{"formula": "Sn2ZrSrBa2O9", "sg": "P3m1", "xc": "DFT-PBE", "unit-cell volume [Å³]": 219.0, "number of atoms in the cell": 15, "volume per atom [Å³]": 14.60}
{"formula": "ZnHg4Se4Te", "sg": "I-4m2", "xc": "DFT (r2SCAN)", "unit cell volume [Å³]": 583.4, "number of formula units Z": 2}
{"formula": "PbAuY2", "sg": "P2_1/m", "xc": "PET-OMAD-S (machine-learned potential)", "volume of the conventional unit cell [Å³]": 205.2, "number of atoms in the cell": 8, "volume per atom [Å³]": 25.65}
{"formula": "Cs3FI2", "sg": "P-3m1", "xc": "BLYP", "unit-cell volume [Å³]": 308.1, "number of atoms in the cell": 6}
{"formula": "VNO2F6", "sg": "Cmmm", "xc": "rVV10", "cell volume (Z = 2) [Å³]": 250.2}
{"formula": "SnCu3BiS4", "sg": "P1", "xc": "r²SCAN+rVV10", "unit cell volume (Z = 8) [Å³]": 1516, "volume per atom [Å³]": 21.06}
{"formula": "TiSi", "sg": "Cmmm", "xc": "PW91", "unit cell volume [Å³]": 59.09, "number of atoms in the cell": 4, "volume per atom [Å³]": 14.77}
{"formula": "Sn2Ge5Pb", "sg": "R3m", "xc": "DFT (r2SCAN)", "cell volume (hexagonal axes) [Å³]": 676.1, "number of atoms in the cell": 24}
{"formula": "BAl4Sb5", "sg": "I-4", "xc": "DFT-PBEsol", "conventional cell volume [Å³]": 530.6, "number of atoms in the cell": 20}
{"formula": "HfAl2BaO6", "sg": "R32", "xc": "DFT-PBEsol", "cell volume V (hexagonal axes, 30 atoms) [Å³]": 323.6, "volume per atom [Å³]": 10.79}
{"formula": "CuPt6Sc", "sg": "P4/mmm", "xc": "DFT (r2SCAN)", "unit cell volume [Å³]": 120.8, "number of formula units Z": 1, "volume per atom [Å³]": 15.10}
{"formula": "C5H5CuN3O6", "sg": "C2/c", "xc": "r²SCAN+rVV10", "unit cell volume [Å³]": 1642, "number of formula units Z": 8}